Calculated properties

- Ga3AgSr in I-4m2: r2SCAN meta-GGA absorptive part ε2 of the interband dielectric function averaged from 800 to 2500 nm 20
- YLa4S5 in I4/m: r2SCAN meta-GGA absorptive part ε2 of the interband dielectric function averaged from 800 to 2500 nm 5.1
- Mo3HoB7 in Pnma: r2SCAN meta-GGA absorptive part ε2 of the interband dielectric function averaged from 800 to 2500 nm 36
- AuPd3Sb in C2/c: r2SCAN meta-GGA absorptive part ε2 of the interband dielectric function averaged from 800 to 2500 nm 35
- Pd4PtCu5 in P4/mmm: r2SCAN meta-GGA absorptive part ε2 of the interband dielectric function averaged from 800 to 2500 nm 25
- Au2Pd6Ca in P42/mnm: r2SCAN meta-GGA absorptive part ε2 of the interband dielectric function averaged from 800 to 2500 nm 38
- AuNi2Ti in Pmmn: r2SCAN meta-GGA absorptive part ε2 of the interband dielectric function averaged from 800 to 2500 nm 34
- AuCuRhSc in Pmmm: r2SCAN meta-GGA absorptive part ε2 of the interband dielectric function averaged from 800 to 2500 nm 25
- ZrHf3CN3 in Pm-3m: r2SCAN meta-GGA absorptive part ε2 of the interband dielectric function averaged from 800 to 2500 nm 15
- Al3PtMg3Ge2 in P-62m: r2SCAN meta-GGA absorptive part ε2 of the interband dielectric function averaged from 800 to 2500 nm 14
- Zn5AgZr6 in Immm: r2SCAN meta-GGA absorptive part ε2 of the interband dielectric function averaged from 800 to 2500 nm 32
- Ti6MoPd in I4/mmm: r2SCAN meta-GGA absorptive part ε2 of the interband dielectric function averaged from 800 to 2500 nm 50
- SrAu6Sn2 in P4/mmm: r2SCAN meta-GGA absorptive part ε2 of the interband dielectric function averaged from 800 to 2500 nm 36
- PdCa2Sb2 in C2/m: r2SCAN+rVV10 absorptive part ε2 of the interband dielectric function averaged from 800 to 2500 nm 14
- PtCo2Ti3 in P4/mmm: r2SCAN meta-GGA absorptive part ε2 of the interband dielectric function averaged from 800 to 2500 nm 28
- Hf5ZrRu4 in P4/mmm: r2SCAN meta-GGA absorptive part ε2 of the interband dielectric function averaged from 800 to 2500 nm 36
- Ga2Th in I41/amd: r2SCAN meta-GGA absorptive part ε2 of the interband dielectric function averaged from 800 to 2500 nm 37
- Hf2ZrRh4Si4 in Immm: r2SCAN meta-GGA absorptive part ε2 of the interband dielectric function averaged from 800 to 2500 nm 23
- PdRh4La6 in I-42m: r2SCAN meta-GGA absorptive part ε2 of the interband dielectric function averaged from 800 to 2500 nm 32
- Al4NiEr in Cmcm: r2SCAN meta-GGA absorptive part ε2 of the interband dielectric function averaged from 800 to 2500 nm 37
- ZrBi in P4/nmm: r2SCAN+rVV10 absorptive part ε2 of the interband dielectric function averaged from 800 to 2500 nm 18
- Mn2VTi in P4/mmm: r2SCAN meta-GGA absorptive part ε2 of the interband dielectric function averaged from 800 to 2500 nm 39
- Al3GaIrSr in Pmma: r2SCAN meta-GGA absorptive part ε2 of the interband dielectric function averaged from 800 to 2500 nm 11
- Sc6Ge2SiSe3 in C2/m: r2SCAN meta-GGA absorptive part ε2 of the interband dielectric function averaged from 800 to 2500 nm 16
- ordered Sr0.5Ca0.5Ga2 in Imm2: r2SCAN meta-GGA absorptive part ε2 of the interband dielectric function averaged from 800 to 2500 nm 26
- half-Heusler AuLiSb: r2SCAN meta-GGA absorptive part ε2 of the interband dielectric function averaged from 800 to 2500 nm 9.9
- Cu2AuSiS4 in I-42m: r2SCAN meta-GGA absorptive part ε2 of the interband dielectric function averaged from 800 to 2500 nm 7.2
- AlSc2Ge2 in Immm: r2SCAN meta-GGA absorptive part ε2 of the interband dielectric function averaged from 800 to 2500 nm 19
- ZnCrHf2 in P4/mmm: r2SCAN meta-GGA absorptive part ε2 of the interband dielectric function averaged from 800 to 2500 nm 20
- rocksalt zinc selenide: r2SCAN meta-GGA absorptive part ε2 of the interband dielectric function averaged from 800 to 2500 nm 0.00
- ZnRh5Ta4 in P4/mmm: r2SCAN meta-GGA absorptive part ε2 of the interband dielectric function averaged from 800 to 2500 nm 26
- Pd4Tm3Ge4 in Immm: r2SCAN meta-GGA absorptive part ε2 of the interband dielectric function averaged from 800 to 2500 nm 21